We ran r2SCAN+rVV10 on the hafnium tantalum telluride Hf<sub>2</sub>TaTe<sub>6</sub> [C2/m, #12] and found that its interband ε<sub>2</sub> at 0.5 eV is 11, its interband ε<sub>2</sub> at 0.75 eV is 9.2, its interband ε<sub>2</sub> at 1 eV is 16, its interband ε<sub>2</sub> at 1.25 eV is 17, its interband ε<sub>2</sub> at 1.5 eV is 12 and its interband ε<sub>2</sub> at 2 eV is 4.4. We ran r2SCAN+rVV10 on the tetragonal MgSiAs<sub>2</sub>(110)/tetragonal ZnSiAs<sub>2</sub>(110) interface (remark: this method missed its lab check) and found that its valence band step from ZnSiAs<sub>2</sub> to MgSiAs<sub>2</sub> is -0.42 eV and its conduction band step from ZnSiAs<sub>2</sub> to MgSiAs<sub>2</sub> is -0.31 eV. When KLYF [P2<sub>1</sub>/c, #14] is calculated with r²SCAN, the low-frequency dielectric constant is 7. When Co<sub>2</sub>Ti<sub>3</sub>P<sub>6</sub>TeO<sub>24</sub> [R3, #146] is calculated with r2SCAN+U, the saturation magnetic polarisation J<sub>s</sub> is 0.10 T. We ran HSE on BaCaGa4O8 [Imm2] (at 10 GPa) and found that its computed energy gap is 5.2 eV. We ran r²SCAN on the barium manganese sulfide Ba<sub>3</sub>Mn<sub>2</sub>S<sub>7</sub> [I4/mmm, #139] and found that its bulk elastic modulus is 55 GPa. We ran r2SCAN+rVV10 on rhombohedral Al<sub>2</sub>O<sub>3</sub>(0001) with a cubic FeNi<sub>3</sub>(111) overlayer (remark: this method failed a lab check: work of separation) and found that its ideal work of separation is 1.54 J m⁻². When Ni2Rh2AsP [P4mm] is calculated with r²SCAN, the maximum ρλ over the transport axes is 36.7 ×10⁻¹⁶ Ω m². We ran HSE on spinel zinc gallate and found that its computed direct band gap is 4.61 eV and its computed SOC-corrected band gap is 4.39 eV. When Pa3IBr7 [P3m1] is calculated with r2SCAN+rVV10, the Pa magnetic moment is 1.16 μB. When BiAs2P7 [P21/c] is calculated with HSE, the computed energy gap is 2.3 eV. When a neutral Y-on-Sc antisite (next to 12 Sc) in YSc4 [I4/mmm] (25-atom cell) is calculated with r²SCAN, the average outward relaxation of the first-neighbor shell around the defect is 0.042 Å and the greatest distance moved by any host atom is 0.048 Å. When antimony tritelluride [R-3m, #166] is calculated with LDA (remark: doubtful), the density of states within about 0.2 eV of the Fermi energy is 0.335 states/eV per atom. We ran r²SCAN on MgRuAl intermetallic [I4mm, #107] and found that its principal EFG component V<sub>zz</sub> at the Mg site is -0.39 ×10²¹ V/m², its η<sub>Q</sub>(Mg) is 0.00, its size of the Mg NMR quadrupolar coupling C<sub>Q</sub> is 1.87 MHz, its max. NQR freq. (Mg) is 0.561 MHz, its principal EFG component V<sub>zz</sub> at the Ru site is 5.54 ×10²¹ V/m² and its η<sub>Q</sub>(Ru) is 0.00. When HgO [P3221] is calculated with r2SCAN+rVV10, the heat capacity per unit mass at constant volume and 298 K is 0.197 J/(g K). When Nb<sub>2</sub>Ga<sub>3</sub>Al<sub>4</sub> intermetallic [C2/m, #12] is calculated with r²SCAN, the intraband plasma frequency is 2.69 eV, the rms Fermi velocity ⟨v_F²⟩^(1/2) is 3.52 ×10⁵ m/s, the ρ·λ is 26.1 ×10⁻¹⁶ Ω m², the smallest principal plasma frequency is 2.56 eV, the maximum plasma frequency is 2.89 eV and the best-axis ρλ is 21.7 ×10⁻¹⁶ Ω m². When Fe(SeO<sub>3</sub>)F [P2<sub>1</sub>/c, #14] is calculated with r2SCAN+U, the shear modulus is 36.3 GPa, the Young's modulus E is 93.0 GPa, the transverse contraction ratio is 0.28, the density is 4.32 g/cm^3, the bulk modulus B is 63.9 GPa and the universal elastic anisotropy (A<sub>U</sub>) is 0.79. When electrons in ZnSe [R3m] is calculated with HSE06 + SOC, the maximum S²σ/τ at room temperature is 1.5 ×10¹⁰ W/(m K² s), the maximum S²σ/τ at 600 K is 4.1 ×10¹⁰ W/(m K² s) and the maximum S²σ/τ at 900 K is 7.3 ×10¹⁰ W/(m K² s). We ran r2SCAN+U on TiTaSbO<sub>6</sub> [P-1, #2] and found that its net spin moment is 0.0 μB per atom. When rhombohedral Al<sub>2</sub>O<sub>3</sub>(01-12) with an orthorhombic NiGe(001) overlayer is calculated with r2SCAN+rVV10 (remark: this method failed a lab check: work of separation), the ideal work of separation is 0.898 J m⁻². We ran rev-vdW-DF2 on TiPt<sub>2</sub>S<sub>2</sub>Se<sub>4</sub> [P3m1, #156] and found that its formation enthalpy is -0.7 eV atom⁻¹. We ran r2SCAN with HSE06 band edges on a film of VRh<sub>3</sub> on Ge(111) (remark: this method failed its lab check) and found that its n-type barrier height is 0.68 eV and its p-type barrier height is -0.03 eV. When TiNbMnFe [P4mm] is calculated with r²SCAN, the formation enthalpy is -0.1 eV atom⁻¹. When VFeIr<sub>2</sub> intermetallic [P4/mmm, #123] is calculated with r²SCAN, the net spin moment is 0.5 μB per atom.